{"formula": "monoclinic Br4 Rb2 Zn1", "sg": "P21/c", "xc": "r2SCAN and r2SCAN+rVV10", "static dielectric constant": 6.2}